Computed values

* NaLiGa2S4 (I-4): HSEsol conventional cell volume 340.2 Å³, number of formula units Z 2, volume per atom 21.26 Å³